* orthorhombic MgZr₃N (space group Pmmm, orthorhombic): DFT (r2SCAN) ω_p 3.24 eV, rms band velocity at the Fermi level 3.99 ×10⁵ m/s, ρ_0 × λ 20.0 ×10⁻¹⁶ Ω m², minimum unscreened plasma frequency 2.43 eV, largest principal plasma frequency 4.08 eV, ρ_0λ along the best axis 13.3 ×10⁻¹⁶ Ω m²
* tetragonal BaPd₄Bi₂ (space group I4/mcm, tetragonal): DFT (r2SCAN) ω_p 4.19 eV, rms band velocity at the Fermi level 5.24 ×10⁵ m/s, ρ_0 × λ 15.6 ×10⁻¹⁶ Ω m², minimum unscreened plasma frequency 3.69 eV, largest principal plasma frequency 5.05 eV, ρ_0λ along the best axis 10.3 ×10⁻¹⁶ Ω m²
* orthorhombic La₄NiPd₃ (space group Pmm2, orthorhombic): DFT (r2SCAN) ω_p 4.41 eV, rms band velocity at the Fermi level 5.08 ×10⁵ m/s, ρ_0 × λ 13.4 ×10⁻¹⁶ Ω m², minimum unscreened plasma frequency 3.61 eV, largest principal plasma frequency 5.09 eV, ρ_0λ along the best axis 9.89 ×10⁻¹⁶ Ω m²
* orthorhombic Cm₂Ni₂Cu (space group Immm, orthorhombic): DFT (r2SCAN) ω_p 2.83 eV, rms band velocity at the Fermi level 3.23 ×10⁵ m/s, ρ_0 × λ 21.4 ×10⁻¹⁶ Ω m², minimum unscreened plasma frequency 2.38 eV, largest principal plasma frequency 3.15 eV, ρ_0λ along the best axis 18.0 ×10⁻¹⁶ Ω m²
* SrAgIn (space group Pnma): DFT (r2SCAN) ω_p 3.11 eV, rms band velocity at the Fermi level 5.05 ×10⁵ m/s, ρ_0 × λ 28.0 ×10⁻¹⁶ Ω m², minimum unscreened plasma frequency 2.70 eV, largest principal plasma frequency 3.35 eV, ρ_0λ along the best axis 24.4 ×10⁻¹⁶ Ω m²
* Ti2Nb3Zn2 (space group C2/m): DFT (r2SCAN) ω_p 3.53 eV, rms band velocity at the Fermi level 2.99 ×10⁵ m/s, ρ_0 × λ 13.2 ×10⁻¹⁶ Ω m², minimum unscreened plasma frequency 2.95 eV, largest principal plasma frequency 4.26 eV, ρ_0λ along the best axis 9.61 ×10⁻¹⁶ Ω m²
* BiCu2O3 (space group C2/m): r²SCAN+U ω_p 0.71 eV, rms band velocity at the Fermi level 2.91 ×10⁵ m/s, ρ_0 × λ 316 ×10⁻¹⁶ Ω m², minimum unscreened plasma frequency 0.17 eV, largest principal plasma frequency 1.19 eV, ρ_0λ along the best axis 118 ×10⁻¹⁶ Ω m²
* orthorhombic NiRh₂Te₂ (space group Ibam, orthorhombic): DFT (r2SCAN) ω_p 2.94 eV, rms band velocity at the Fermi level 4.17 ×10⁵ m/s, ρ_0 × λ 26.1 ×10⁻¹⁶ Ω m², minimum unscreened plasma frequency 2.50 eV, largest principal plasma frequency 3.18 eV, ρ_0λ along the best axis 23.4 ×10⁻¹⁶ Ω m²